DFT results

Within r2SCAN+rVV10, Rb3La3NpSe8 (rubidium lanthanum neptunium selenide) in R-3m is found to have a 4p orbital population per Rb atom (occupied states) of 6.0, a VBM-referenced center of mass of the occupied Rb 4p partial DOS of -10.28 eV, a 5d orbital population per La atom (occupied states) of 1.7, a 4f orbital population per La atom (occupied states) of 0.2, a VBM-referenced center of mass of the occupied La 4f partial DOS of -0.86 eV and a 6d orbital population per Np atom (occupied states) of 2.3. Within r²SCAN, PtAgBi in F-43m is found to have a 450 nm reflectance of 43 %, a 550 nm reflectance of 40 %, a 633 nm reflectance of 50 % and a 650 nm reflectance of 53 %. intermetallic ZrTi3Nb in C2/m was studied in r²SCAN, where its DOS at EF equals 1.34 per eV per atom. Within r²SCAN, MgAu2Sb (magnesium gold antimonide) in P4/mmm is found to have an absorption cross section per unit volume of a small sphere in water from 400 to 700 nm of 9.4 μm²/μm³ and an absorption cross section per unit volume of a small sphere in water from 700 to 1350 nm of 4.2 μm²/μm³. A (101)-oriented surface of Cs2PdI2Br4 in I4/mmm (terminated by half a layer of I over I, from the bulk band edges) was studied in r2SCAN+rVV10, where its surface EA equals 5.36 eV. Within HSE06 + SOC, the interface of In0.5Al0.25Ga0.25P with GaAs1−xPx (x = 0.125), pseudomorphic on GaAs0.875P0.125(110) is found to have a conduction-band offset (second layer minus the first layer) of -0.111 eV, a valence-band offset (first layer minus the second layer) of -0.533 eV, a theoretical energy gap of the first layer of 2.112 eV and a theoretical energy gap of the second layer of 1.467 eV. Within PBEsol+DMFT, intermetallic La2MnReIn10 in I4/mmm is found to have a largest long-lived d-shell local moment in the paramagnetic state of 3.197 μ_B and a maximum short-time (τ = 0) d-shell moment of 3.386 μ_B. Cs2CaCl4 (cesium calcium chloride) in I4/mmm was studied in HSE06, where its E_f equals -2.35 eV/atom. the cubic aluminum arsenide (110)/orthorhombic strontium hafnate (010) interface, fit 3 was studied in r2SCAN+rVV10, where its interfacial work of separation equals 1.32 J m⁻², its d_min (film–substrate) equals 1.83 Å and its interface dipole Δ equals 2.31 eV. intermetallic ScZr3Ir2 in Pmc2_1 was studied in r²SCAN, where its bare Drude plasma energy equals 2.85 eV, its unscreened plasma energy (minimum over polarisation directions) equals 2.58 eV, its lowest plasmon energy equals 14.12 eV, its opaque-surface solar absorptance α_sol equals 49 %, its T_vis of a 10 nm film equals 27 % and its width of the hyperbolic frequency range equals 0.00 eV. An Al dopant on a Ge site (Al_Ge) in Ta2Ge (tantalum germanide) in Pnma (1 in every 8 substituted) was studied in GGA-PBEsol, where its energy of substitution equals 0.61 eV. Within r2SCAN+rVV10, FeCrTe4 (iron chromium telluride) in P2/m is found to have a ⟨V_Bader⟩(Fe) of 12.4 Å3, a ⟨V_Bader⟩(Cr) of 12.0 Å3 and a ⟨V_Bader⟩(Te) of 32.2 Å3.